Calculated properties

crystal & space group & system & method & calculated band gap [eV] \\
\hline
double perovskite barium indium niobate & - & - & evGW0 & 5.76 \\
V3B4 & Immm, No. 71 & +2% (010) biaxial strain & PW91 & 0.00 \\
TlF & Fm-3m & - & HSE06 hybrid DFT & 2.98 \\
LuPaIr2 & C2/m, No. 12 & - & DFT (PBEsol) & 0.00 \\
Cs2Cu2SnSe4 & C222, No. 21 & - & HSE06 hybrid DFT & 1.85 \\
FeCoNi(0 1 0) & Imm2, No. 44 & d_slab = 8.8 Å & r2SCAN meta-GGA & 0.00 \\
Sc3BN & I4mm, No. 107 & - & r2SCAN meta-GGA & 0.00 \\
BaTlInGa2 & I-4m2 & - & r2SCAN meta-GGA & 0.00 \\